Calculated properties

| Compound | Space group | Functional | Remark | Result |
|---|---|---|---|---|
| Li2CaAs2 | I4/mmm | r2SCAN+rVV10 | - | unit cell volume 188.8 Å³; number of atoms in the cell 10 |
| KMgInP2 | C2/m | r2SCAN+rVV10 | - | unit cell volume (20 atoms) 542.8 Å³ |
| Pt5Ni4Cu | P4/mmm | EAM (force field) | - | unit cell volume (10 atoms) 126.4 Å³ |
| Heusler VNi2Ga | - | DFT-PBEsol | - | unit cell volume (Z = 4) 187.5 Å³ |
| MgBe5N4 | R3m | HSEsol | - | unit cell volume (hexagonal axes, Z = 3) 212.4 Å³ |
| TaNb2Ru9 | Cmmm | DFT (r2SCAN) | - | unit cell volume 349.2 Å³; number of formula units Z 2; volume per atom 14.55 Å³ |
| Fe3MgSn2 | P6/mmm | HSE12s | doubtful | unit cell volume (Z = 1) 123.6 Å³ |
| CsCu2TcBr8 | C2/m | r2SCAN+rVV10 | - | unit cell volume (24 atoms) 724.3 Å³; volume per atom 30.18 Å³ |
| MnFeCo3Ni3 | P4mm | PET-OMat-S (machine-learned potential) | - | unit cell volume (Z = 1) 88.90 Å³ |
| Al4PAs3 | R3m | DFT-PBEsol | - | unit cell volume (hexagonal axes, 24 atoms) 534.8 Å³; volume per atom 22.28 Å³ |
| Rb2NaAlH6 | Fm-3m | DFT (r2SCAN) | - | unit cell volume (Z = 4) 566.4 Å³ |
| Li2NiV3O10 | Pm | PBE+U | - | unit cell volume 205.0 Å³; number of atoms in the cell 16; volume per atom 12.81 Å³ |
| Ti2PdSb | P4/mmm | DFT (r2SCAN) | - | unit cell volume 69.04 Å³; number of atoms in the cell 4 |
| body-centered cubic Na | - | PET-MAD-S 1.6 (machine-learned potential) | - | unit cell volume (2 atoms) 75.27 Å³ |
| TaNb3P3N | Cm | PET-OMAD-S (machine-learned potential) | - | unit cell volume (Z = 2) 229.1 Å³ |
| SnTeSe | P1 | DFT (LDA) | - | unit cell volume 239.9 Å³; number of atoms in the cell 9 |
| Pd3PtNi4Ge2Ti2 | I4mm | MACE-MPA-0 (machine-learned potential) | - | unit cell volume 341.5 Å³; number of atoms in the cell 24; volume per atom 14.23 Å³ |
| Ga3AlO6 | R3 | DFT (r2SCAN) | - | unit cell volume (hexagonal axes, 30 atoms) 281.5 Å³; volume per atom 9.383 Å³ |
| SnC | P63mc | SevenNet-l3i5 (machine-learned potential) | - | unit cell volume (16 atoms) 262.7 Å³ |
| RbNiF4 | P-1 | DFT-PBE | - | unit cell volume 320.0 Å³; number of atoms in the cell 18; volume per atom 17.78 Å³ |
| LiRhSe2 | R-3m | PET-OMAD-S (machine-learned potential) | - | unit cell volume (hexagonal axes, Z = 3) 212.2 Å³; volume per atom 17.68 Å³ |
| CsCuS3 | C2/c | r2SCAN+rVV10 | - | unit cell volume 491.2 Å³; number of formula units Z 4 |
| AgAu4InSn2 | Pmm2 | SG4 | - | unit cell volume (8 atoms) 155.2 Å³ |
| HgZn2Pb | F-43m | PET-OMat-S (machine-learned potential) | - | unit cell volume (Z = 4) 371.8 Å³; volume per atom 23.24 Å³ |
| La2Ag2In3 | C2/m | DFT (r2SCAN) | - | unit cell volume (Z = 2) 359.8 Å³; volume per atom 25.70 Å³ |
| TePBr | P3m1 | r2SCAN+D4 | - | unit cell volume (Z = 1) 80.42 Å³; volume per atom 26.81 Å³ |
| BaSbTe3 | P212121 | DFT (r2SCAN) | - | unit cell volume 1475 Å³; number of formula units Z 8 |
| ZrCuP | I4/mmm | DFT (r2SCAN) | - | unit cell volume (Z = 4) 181.1 Å³; volume per atom 15.09 Å³ |
| Ga3As2Sb | P3m1 | PET-OMat-S (machine-learned potential) | - | unit cell volume (6 atoms) 155.3 Å³ |
| monoclinic Al2Mo3O12 | - | r2SCANh | - | unit cell volume 2024 Å³; number of formula units Z 8 |
| B5Al2As3Sb4 | R3m | PET-OMAD-S (machine-learned potential) | - | unit cell volume (hexagonal axes) 772.5 Å³; number of atoms in the cell 42 |
| ScV4N5 | P4/mmm | MACE-MPA-0 (machine-learned potential) | - | unit cell volume (10 atoms) 153.3 Å³ |